DFT results

hybrid DFT (HSE06) run on Cl9K3Mg2Sr [P-3m1] finished: calculated direct gap Eg^dir = 6.19 eV, calculated energy gap including spin-orbit interaction = 6.09 eV
r2SCAN+rVV10 run on As2Ba2Zn [Cmc2_1] finished: EFG Vzz (Zn) = 10.8 ×10²¹ V/m², Zn-site field-gradient asymmetry parameter = 0.07, Zn NQCC (absolute value) = 31.9 MHz, highest Zn NQR frequency = 9.55 MHz
DFT (r2SCAN) run on Cd5Mg2S7 [R3m] finished: softest optical mode frequency at q = 0 (negative if unstable) = 23.88 cm⁻¹
HSE06 with spin–orbit coupling run on Al11O15N [P1], electrons finished: S at carrier concentration 1e+18 cm⁻³ and T = 900 K = -515 μV K⁻¹, S at carrier concentration 1e+19 cm⁻³ and T = 900 K = -319 μV K⁻¹, S at carrier concentration 1e+20 cm⁻³ and T = 900 K = -140 μV K⁻¹
DFT (r2SCAN) run on stannite Ag2S4SnZn finished: EFG Vzz (Ag) = -6.06 ×10²¹ V/m², Ag-site field-gradient asymmetry parameter = 0.00, EFG Vzz (Zn) = 1.17 ×10²¹ V/m², Zn-site field-gradient asymmetry parameter = 0.00, Zn NQCC (absolute value) = 3.44 MHz, highest Zn NQR frequency = 1.03 MHz
hybrid DFT (HSE06) run on HfSn3S8 [R-3m], on the lattice of TiSn3S8 finished: calculated Eg^dir = 1.606 eV
r2SCAN+rVV10 run on C6H2ClLi2N9 [P1] finished: energy above hull (E_hull) = 42 meV per atom, cohesive energy Ec = 5.27 eV/atom, ρ = 1.98 g/cm^3
DFT (LDA) run on Ge4MoW [Cmmm] finished: density of states within about 0.2 eV of the Fermi energy = 0.274 states/eV per atom
DFT (r2SCAN) run on Al2As4Ca3 [C2/c], evaluated at temperature T = 300 K finished: κph = 2.1 W m-1 K-1, lattice thermal conductivity without isotope scattering = 2.1 W m-1 K-1, polycrystalline lattice thermal conductivity (100 nm grain size) = 1.6 W m-1 K-1, thermal diffusivity α (lattice only) = 1.3 mm²/s, heat capacity at constant volume (Cv) = 1.59 MJ/(m³ K), heat-capacity-weighted anharmonic phonon linewidth as a percentage of frequency = 1.8
r2SCAN+U run on ClI5NpRb2 [I4mm] finished: calculated direct gap Eg^dir = 1.52 eV, calculated energy gap including spin-orbit interaction = 1.30 eV
r2SCAN+rVV10 run on La8P3S4Se [R-3m] finished: G = 45.9 GPa, E-modulus = 116 GPa, Poisson's ratio (μ) = 0.26, ρ = 5.53 g/cm^3, bulk modulus of elasticity = 81.6 GPa, universal anisotropy index A^U = 1.5
DFT (r2SCAN) run on Mg4ScZr [Pmmm] finished: mean Sc Bader volume = 28.5 Å3, mean Mg Bader volume = 12.8 Å3, mean Zr Bader volume = 52.7 Å3
r2SCAN+rVV10 run on P63/mmc Tl(10-11) on P21/c HfO2(11-1) (remark: this method failed a lab check: work of separation) finished: interface separation energy = 0.53 J/m^2
r2SCAN+rVV10 with HSE06 band edges run on LaBi3Se6 [P21/m], F on Se's site, site 2e at 0.97 0.25 0.11, in the growth that favours it most (remark: further charges may be stable) finished: energy of defect formation with the Fermi level at the gap centre = 0.94 eV
DFT (r2SCAN) run on A-type La2O3, complex of Ge at the La position and a La-site vacancy (remark: the host may rearrange around Ge_La–v_La(+1); Ge_La–v_La can rearrange into a lower defect; the host may rearrange around v_La(0)) finished: pair binding energy for Ge_La^• + V_La^× ⇌ (Ge_La–V_La)^• (positive means attraction) = 0.60 eV
HSE06 with spin–orbit coupling run on Cd2Cl7Rb3 [I4/mmm], electron carriers finished: S at carrier concentration 1e+18 cm⁻³ and T = 900 K = -543 μV K⁻¹, S at carrier concentration 1e+19 cm⁻³ and T = 900 K = -346 μV K⁻¹, S at carrier concentration 1e+20 cm⁻³ and T = 900 K = -156 μV K⁻¹
HSE06+D3(BJ) run on VMoSSe3 [P3m1] finished: calculated band gap Eg = 0.39 eV
DFT (r2SCAN) run on PPd4Sb [Cmc2_1] finished: mean Pd Bader volume = 16.2 Å3, mean Sb Bader volume = 19.7 Å3, mean P Bader volume = 13.0 Å3
r2SCAN+rVV10 run on orthorhombic ZnSiN2 [Pna21] finished: calculated band gap Eg = 3.89 eV
HSE06 with spin–orbit coupling run on In0.0625Al0.9375As0.8125P0.1875/Ge interface, (110) orientation, at the in-plane lattice constant of GaAs finished: hole barrier from the first layer into the second layer = -1.269 eV, calculated band gap Eg of the first layer = 1.984 eV, calculated band gap Eg of the second layer = 0.711 eV
DFT (r2SCAN) run on trigonal Ge2Sr (remark: metallic, and in good metals electrons carry most of the heat) finished: electronic part of the thermal conductivity at room temperature derived from the electrical resistivity via the W–F law = 13 W m-1 K-1, bulk-to-shear modulus ratio = 1.57, vl = 4.36 km s⁻¹, shear sound velocity = 2.56 km s⁻¹, mean acoustic wave velocity = 2.84 km s⁻¹, Debye temperature θD = 287 K, κ_min = 0.61 W m-1 K-1
r2SCAN+rVV10 with HSE06 band edges run on α-SeSn [Pnma], O at the Se position, optimal growth conditions for forming the defect finished: energy of defect formation with the Fermi level at the gap centre = 0.86 eV
DFT (r2SCAN) run on C2NbSc [I4_1/amd] finished: ΔHf = -0.73 eV/atom
DFT (r2SCAN) run on Nb2PtZn [Pmmm] finished: EFG Vzz (Nb) = 2.87 ×10²¹ V/m², Nb-site field-gradient asymmetry parameter = 0.09, Nb NQCC (absolute value) = 22.2 MHz, highest Nb NQR frequency = 3.70 MHz, EFG Vzz (Zn) = -4.41 ×10²¹ V/m², Zn-site field-gradient asymmetry parameter = 0.35
DFT (r2SCAN) run on La3Al4 [Immm] finished: mean La Bader volume = 27.4 Å3, mean Al Bader volume = 28.8 Å3
the RPA on formation and cohesion (on r2SCAN's orbitals) run on C2Ca-III finished: RPA formation energy = -0.23 eV/atom, cohesive energy in the random-phase approximation = 5.49 eV/atom [measured: C2Ca (C11, I4/mmm): formation enthalpy = -59.8 kJ/mol (298 K)]
r2SCAN+U run on F8Mg2NiSr [Cmmm] finished: maximum spin moment within an atomic sphere = 1.76 μB
DFT (r2SCAN) run on Li3Mg4Ni [P4/mmm] finished: cell volume per atom = 18.6 Å3/atom
r2SCAN with spin–orbit coupling run on HfS2 [P63/mmc] (remark: The undoped crystal's own electrons and holes change the coefficient by 10 μV/K or more up to 10¹⁸ per cm³ at 900 K, and the second set's often at heavier doping and lower temperature too. Those values hang on the gap, and on giving electrons and holes the same relaxation time. r2SCAN usually makes a gap too narrow. HSE06 gives these bands a gap of 1.82 eV) finished: Seebeck coefficient along a at zero doping and T = 900 K = -332 μV K⁻¹, thermopower S (undoped, c direction, 900 K) = 342 μV K⁻¹
DFT (r2SCAN) run on Ni7V3 [C2/m] finished: mean V Bader volume = 9.5 Å3, mean Ni Bader volume = 11.8 Å3
DFT (r2SCAN) run on BiCuS2 [I-42d] finished: ΔHf = -0.24 eV/atom [measured: BiCuS2 (Pnma): formation enthalpy = -0.3581 eV/atom (298 K, EMF)]
DFT (r2SCAN) run on Ca2NiIr2 [Immm] finished: Ca 3d PDOS at EF (states/eV/Ca atom) = 0.12, Ni 3d PDOS at EF (states/eV/Ni atom) = 0.54, Ir 5d PDOS at EF (states/eV/Ir atom) = 0.50